{"compound": "CuGe3", "space_group": "R-3m", "method": "r2SCAN", "E_f [eV per atom]": 0.04}
{"compound": "hexagonal CdS", "method": "SCAN", "E_f [eV per atom]": -0.79, "expt.": "formation enthalpy -161.9 kJ/mol (greenockite, 298.15 K)"}